Computed values

## CuVO₄ in Imma
HSE06 with spin–orbit coupling results
thermopower of the undoped material at 900 K assuming DOS-proportional scattering: 730 μV K⁻¹

## SrSnSe₂ in R3̄m
PET-OMAD-S (machine-learned potential) results
average volume per atom: 28.5 Å3/atom

## IrAuSn4 in P4/mmm
DFT-r2SCAN results
formation enthalpy: -0.17 eV atom⁻¹

## Ga₂Bi₂SeS in Cm, 1/1 superlattice
DFT (LDA) results
remark: doubtful: it includes the strain energy of another functional's geometry
formation enthalpy: -0.32 eV atom⁻¹

## BaRhPdSn₂ in P4/nmm
PBEsol with spin–orbit coupling results
maximum phonon energy: 25 meV

## Sr₀.₅Pb₀.₅ZrO₃–LaScO₃ heterointerface on Sr₀.₅Pb₀.₅ZrO₃(001)
a dielectric-dependent hybrid with spin–orbit coupling results
VBO (Sr₀.₅Pb₀.₅ZrO₃ − LaScO₃): 0.704 eV
theoretical band gap E_g of Sr₀.₅Pb₀.₅ZrO₃: 4.310 eV
theoretical band gap E_g of LaScO₃: 6.066 eV

## HfVSnS₆ in Cm
PBEsol+DMFT results
largest local d moment surviving at long times in the paramagnet: 0.866 μB
maximum equal-time d-shell moment: 1.881 μB
mass enhancement m*/m: 1.657

## RuSbO4 in P21/c
DFT-r2SCAN results
44 component of the elastic stiffness tensor in Voigt notation: 137 GPa
55 component of the elastic stiffness tensor in Voigt notation: 116 GPa
66 component of the elastic stiffness tensor in Voigt notation: 185 GPa
15 component of the elastic stiffness tensor in Voigt notation: 42.1 GPa
25 component of the elastic stiffness tensor in Voigt notation: -30.5 GPa
35 component of the elastic stiffness tensor in Voigt notation: 54.1 GPa

## Ba₃PoO₆ in P2₁/c
DFT-r2SCAN results
theoretical SOC-corrected minimum direct gap: 2.43 eV

## Yb₂CoRhO₆ in C2/m
DFT-HSE06 results
maximum absolute site-projected moment within Yb spheres: 0.98 μB

## InGeTe3 in R-3, at 300 K
r2SCAN+rVV10 results
median group velocity of heat-carrying phonons along the direction of lowest thermal conductivity: 1.1 km/s
median heat-carrier lifetime in the least thermally conductive direction: 51 ps

## Sr₇Bi₃N₂ in Cmmm
r2SCAN+rVV10 results
interband ε_2 at 0.5 eV: 8.3
interband ε_2 at 0.75 eV: 5.1
interband ε_2 at 1 eV: 3.1
interband ε_2 at 1.25 eV: 4.1
interband ε_2 at 1.5 eV: 2.9
interband ε_2 at 2 eV: 3.2

## TaNb₂C₃ in C2/m
DFT-r2SCAN results
bulk modulus B: 321 GPa

## La₆RhIr in P3̄1c
DFT-r2SCAN results
V_zz at the La nucleus: -8.13 ×10²¹ V/m²
La-site field-gradient asymmetry parameter: 0.47
magnitude of the La quadrupole coupling constant: 40.5 MHz
highest ν_NQR(La): 8.48 MHz
V_zz at the Rh nucleus: 0.38 ×10²¹ V/m²
Rh-site field-gradient asymmetry parameter: 0.00

## Sr₂AgSn₃ in Pmm2
DFT-r2SCAN results
ρ × λ (worst axis): 54.0 ×10⁻¹⁶ Ω m²

## SrRhAl₄Si₂ in P4/mmm
DFT-r2SCAN results
11 component of the elastic stiffness tensor in Voigt notation: 169 GPa
12 component of the elastic stiffness tensor in Voigt notation: 55.2 GPa
13 component of the elastic stiffness tensor in Voigt notation: 61.3 GPa
33 component of the elastic stiffness tensor in Voigt notation: 165 GPa
44 component of the elastic stiffness tensor in Voigt notation: 66.0 GPa
66 component of the elastic stiffness tensor in Voigt notation: 58.0 GPa